KNbN₂ (potassium niobium nitride) (space group I4̄2d, no. 122) / HSE06 / calculated direct band gap: 3.31 eV / density ρ: 3.63 g/cc / decomposition energy (negative if stable): 5 meV atom⁻¹
KCaH3 (space group Pnma) / HSE06 / calculated direct band gap: 4.52 eV
lithium metaniobate (space group Pnma, no. 62) / HSE06 / calculated direct band gap: 4.07 eV / density ρ: 4.67 g/cc / decomposition energy (negative if stable): 40 meV atom⁻¹ [experimental value: LiNbO3 (R3c): smallest direct gap 3.9 eV (single crystal, 298 K, direct transition), density 4.65 g/cm³ (congruent composition)]
Cs₂Ba₂U₂O₉ (cesium barium uranium oxide) (space group P3̄m1, no. 164) / HSE06 / calculated direct band gap: 3.74 eV
beta-hafnium nitride iodide / PBE / calculated direct band gap: 2.15 eV
K₂FeH₆ (potassium iron hydride) (space group P3̄m1, no. 164), spin polarisation off / r2SCAN / calculated direct band gap: 0.52 eV
CuMnF6 (space group P-1) / r2SCAN / calculated direct band gap: 0.49 eV
KMgAs (potassium magnesium arsenide) (space group P4/nmm, no. 129) / HSE06 / calculated direct band gap: 1.99 eV
Na₂Ca₃V₂F₁₂ (sodium calcium vanadium fluoride) (space group C2/m, no. 12) / r2SCAN+U / calculated direct band gap: 2.75 eV
TlAsSe₂ (space group R3̄m, no. 166) / HSE06 / calculated direct band gap: 0.50 eV
tetragonal TlInTe2 (space group I4/mcm) / HSE06 / calculated direct band gap: 1.08 eV / calculated electronic band gap Eg with SOC included: 0.84 eV [experimental value: band gap 0.86 eV (indirect)]
Li₅NbO₅ (lithium niobium oxide) (space group C2/m, no. 12) / HSE06 / calculated direct band gap: 4.77 eV